Computed values

Task: estimate the r²SCAN result for In2LaSrAs3 (space group #156).
Answer: volume of the conventional unit cell 203.8 Å³ and number of formula units Z 1